Crystal; Space group; System; Theory; Result
ScLaGe (103); I4/mmm, tetragonal; Sc-terminated, with Ge beneath and, on the other side, Ge-terminated, with La beneath; DFT-r2SCAN; "surface energy γ̄ (mean of top and bottom surfaces) 1.23 J m-2; average isotropic surface stress (positive = tensile) 0.7 N/m"
Rh5Sc2P2 (101); P4/mmm, tetragonal; Sc-terminated, with P beneath and, on the other side, P-terminated, with 2 Rh beneath; DFT-r2SCAN; "surface energy γ̄ (mean of top and bottom surfaces) 2.21 J m-2; average isotropic surface stress (positive = tensile) 1.9 N/m"
double perovskite NbInSr2O6 (001); P21/c, monoclinic; terminated by 2 O, with InNb beneath and, on the other side, O-terminated, with 2 Sr beneath; DFT-r2SCAN; "surface energy γ̄ (mean of top and bottom surfaces) 1.21 J m-2; energy of filled surface states above the top of the valence band 0.64 eV; average isotropic surface stress (positive = tensile) 1.4 N/m"
MnCrV6 (011); Amm2, orthorhombic; terminated by 2 V, with VMn beneath and, on the other side, terminated by 2 V, with VCr beneath; DFT-r2SCAN; "surface energy γ̄ (mean of top and bottom surfaces) 2.86 J m-2; average isotropic surface stress (positive = tensile) 0.4 N/m"
GaScAg2Se4 (110); I-4, tetragonal; Se-terminated, with AgSc beneath and, on the other side, AgGaSe2-terminated, with Se beneath; r²SCAN+rVV10; "surface energy γ̄ (mean of top and bottom surfaces) 0.49 J m-2; energy of filled surface states above the top of the valence band 0.35 eV; average isotropic surface stress (positive = tensile) 0.4 N/m"
ScPdTeO6 (001); P42nm, tetragonal; PdO2-terminated, with TeO2 beneath and, on the other side, ScO2-terminated, with TeO2 beneath; DFT-r2SCAN; surface energy γ̄ (mean of top and bottom surfaces) 1.35 J m-2
HgCu2GeSe3S (11-1); Cm, monoclinic; S-terminated, with Cu beneath and, on the other side, Hg-terminated, with Se beneath; DFT-r2SCAN; "surface energy γ̄ (mean of top and bottom surfaces) 0.50 J m-2; average isotropic surface stress (positive = tensile) 0.8 N/m"
PdBaGe3 (001); I4mm, tetragonal; terminated by half a plane of Ba, with Ge beneath and, on the other side, terminated by half a plane of Ba, with Pd beneath; DFT-r2SCAN; "surface energy γ̄ (mean of top and bottom surfaces) 0.89 J m-2; average isotropic surface stress (positive = tensile) 0.3 N/m"
Pr3AlN; Pm-3m; (100) surface, ending in Pr2N over PrAl and, on the other side, ending in PrAl over Pr2N; r²SCAN+rVV10; "surface energy γ̄ (mean of top and bottom surfaces) 1.14 J m-2; average isotropic surface stress (positive = tensile) 1.1 N/m"
LaScNi2Ga2; P-3m1; (10-10) surface, ending in LaSc over NiGa and, on the other side, ending in NiGa over NiGa; DFT-r2SCAN; "surface energy γ̄ (mean of top and bottom surfaces) 1.56 J m-2; average isotropic surface stress (positive = tensile) 0.4 N/m"
Sn3In3Y10 (10-11); P-62m, hexagonal; Y-terminated, with Y and Sn beneath and, on the other side, In-terminated, with Y, YSn, Y, In, Y, Y and Sn beneath; DFT-r2SCAN; "surface energy γ̄ (mean of top and bottom surfaces) 1.17 J m-2; average isotropic surface stress (positive = tensile) 0.7 N/m"
MnLaSi2 (010); Cmcm, orthorhombic; terminated by half a plane of La, with Si beneath; DFT-r2SCAN; "surface energy γ̄ (mean of top and bottom surfaces) 1.28 J m-2; average isotropic surface stress (positive = tensile) 0.8 N/m"